Task: estimate the r2SCAN result for Hf 4f core-level photoemission in dihafnium silicide [I4/mcm, #140] (reference: hafnium, in space group 194).
Answer: binding energy relative to the Fermi level 13.80 eV, XPS binding energy shift -0.40 eV, initial-state shift -0.54 eV and final-state screening contribution to the chemical shift 0.14 eV

Q: What does MACE-MPA-0 (machine-learned potential) give for LiSc2TaO6 [R3] (+0.75% biaxial strain in the (0001) plane)?
A: The elastic strain energy is 1.174 meV per atom and the mean in-plane stress σ∥ (positive = tensile) is 2.087 GPa.

Task: estimate the r2SCAN+U+rVV10 shifted to the HSE06 gap result for Na₂Mn₂Br₇ [C2/m, #12].
Answer: static refractive index n(0) 2.43, high-frequency dielectric constant ε∞ 5.92, long-wavelength Δn 1.172, birefringence value (Δn) at λ = 589 nm 0.523 and direct absorption edge (α = 1 μm⁻¹) 0.90 eV

Task: estimate the r2SCAN+rVV10 result for Cs₂GeI₂Br₂ [I4/mmm, #139].
Answer: Vzz at the Cs nucleus -2.89 ×10²¹ V/m², EFG asymmetry parameter η at the Cs site 0.00, magnitude of CQ(Cs) 0.239 MHz, maximum cesium nuclear quadrupole resonance (NQR) frequency 0.051 MHz, Vzz at the Ge nucleus 3.63 ×10²¹ V/m² and EFG asymmetry parameter η at the Ge site 0.00

Task: estimate the r2SCAN result for ZrPd₃Au₂ [Cmmm, #65].
Answer: DOS at EF with SOC 0.33 per eV per atom

Task: estimate the r2SCAN+rVV10 result for Rb5Nb2S4Br9 [Immm].
Answer: Bader partial charge averaged over Rb sites 0.85 e, Bader partial charge averaged over Nb sites 1.79 e, Bader partial charge averaged over S sites -0.41 e and Bader partial charge averaged over Br sites -0.69 e

Q: What does PBEsol give for ZrPtZn [Cmcm, #63]?
A: The electronic DOS in a window of about ±0.2 eV centered on the Fermi energy is 0.523 states/eV per atom, the Hill-averaged shear modulus GH is 53.86 GPa, the modulus of elasticity (Hill average) is 145.8 GPa, the free-carrier plasma energy averaged over all directions is 4.514 eV, the bulk resistivity × MFP, directional mean is 11.71 10⁻¹⁶ Ω m² and the Voigt-Reuss-Hill Poisson ratio ν_VRH is 0.354.

Task: estimate the r2SCAN result for NaDyS₂ [R-3m, #166].
Answer: magnitude of CQ(S) 0.059 MHz and maximum sulfur nuclear quadrupole resonance (NQR) frequency 0.029 MHz